DFT (r2SCAN) predicts that Pd3Te2Se6 (R-3, #148) has a formation energy from the elements of -0.21 eV per atom.